Computed values

TcFe2Co (Fm-3m, No. 225) by r2SCAN meta-GGA -> formation energy 0.08 eV per atom
Zn2Si2AsP3 (C2, No. 5), substitutional O on the As site (O_As) by r2SCAN with HSE06 band edges -> emission width at 300 K (hole capture at charge -1) 0.46 eV
a-Si19Te81 by r2SCAN+rVV10 (remark: a learned potential made the glass) -> density 4.989 g/cm³, Young's modulus 17.223 GPa, mean coordination 2.460, mean bond length 2.646 Å, formation energy 0.059 eV/atom
Cd on CdSe(0001) by r2SCAN with HSE06 band edges (remark: this method failed a lab check: a barrier's change between two contacts on one III–V crystal; this method failed a lab check: a barrier's change between two nitrides or other such compounds on Si or Ge) -> electron barrier -0.0890 eV, hole barrier 1.50 eV